Calculated properties

r2SCAN gives B_i in Zr3NbC4 [#166] a relaxation volume Ω_rel of an interstitial boron atom of 8.6 Å³ and a change in total magnetization of the cell upon insertion of one B atom of 0.00 Bohr magnetons.